First-principles data

crystal & space group & functional & relative contribution of phonon coherences to the lattice thermal conductivity at room temperature (BTE, r2SCAN+U) [%] & average frequency-normalised phonon broadening at room temperature from r2SCAN+U Boltzmann transport calculations [%] \\
\hline
Gd2W4O15 & P21/c & Boltzmann equation in r2SCAN+U & 37.58 & 4.57 \\